Crystal, Symmetry, Method, Remark, Result
Ni2 Sb1 Te2, R-3m, r²SCAN+rVV10, -, unit cell volume (hexagonal axes) 308.9 Å³; number of atoms in the cell 15; volume per atom 20.59 Å³
ferroselite (FeSe2), -, GGA-PBEsol, -, unit cell volume 95.26 Å³; number of formula units Z 2
indium gallium telluride InGaTe2, I4/mcm, PET-MAD-S 1.6 (machine-learned potential), -, unit cell volume 493.2 Å³; number of formula units Z 4
NaCl-type AgCl, -, PET-OMat-S (machine-learned potential), -, volume of the conventional unit cell 175.9 Å³; number of formula units Z 4
Bi1 Cr1 Nd3 Tb3 Te1, P-6, r2SCAN meta-GGA, -, cell volume 273.2 Å³; number of formula units Z 1
B1 Ga2 N1 Sb2, Imm2, r2SCAN meta-GGA, -, unit cell volume 221.1 Å³; number of atoms in the cell 12
Pd3Nb2O8, P-1, HSE06 hybrid DFT, -, unit-cell volume (Z = 1) 178.7 Å³
Cu2Cd3P10, R3m, r2SCAN meta-GGA, -, "volume of the unit cell (hexagonal axes, Z = 3) 869.8 Å³; volume per atom 19.33 Å³"
magnesium selenide MgSe, Pmmn, PET-OMAD-S (machine-learned potential), -, cell volume V 337.7 Å³; number of atoms in the cell 12
As5 B6 Sb1, Pm, PET-OMat-S (machine-learned potential), -, unit-cell volume 176.4 Å³; number of atoms in the cell 12; volume per atom 14.70 Å³
potassium cadmium iodide KCdI, P4/nmm, HSE06 hybrid DFT, -, conventional cell volume 337.3 Å³; number of atoms in the cell 6
orthorhombic VIr, -, MS2, -, unit cell volume 107.7 Å³; number of atoms in the cell 8
Na4CdP2, R-3m, HSE06 hybrid DFT, -, "unit cell volume (hexagonal axes, 21 atoms) 557.6 Å³; volume per atom 26.55 Å³"
B20 CoSi, P213, r2SCAN meta-GGA, -, unit cell volume (8 atoms) 84.21 Å³; volume per atom 10.53 Å³
Ca3ZnO4, P-43m, GGA-PBE, doubtful, cell volume 131.5 Å³; number of formula units Z 1; volume per atom 16.44 Å³
ordered CuAl0.5In0.5Te2, I-4, r2SCAN meta-GGA, -, volume of the unit cell (16 atoms) 461.2 Å³; volume per atom 28.83 Å³